[the RPA on formation and cohesion (on r2SCAN's orbitals)] ScPt₄Al [I4/mmm, No. 139]: RPA-calculated E_form = -1.10 eV per atom, RPA atomization energy per atom = 6.02 eV per atom